Simulation summary

At the HSEsol level, TiAl3 (space group Fmmm) shows a unit cell volume (16 atoms) of 246.4 Å³.